Simulation summary

Crystal; Symmetry; Functional; Result
CsNb4Br11; Pmma; r2SCAN+rVV10; "hole mass along the a-axis 1.2 m0; effective mass of holes in the c direction 7.3 m0; hole effective mass along the b axis 19 m0"
Pt2TeSe4; P-3; r2SCAN+rVV10; magnetic moment 0.00 μB per atom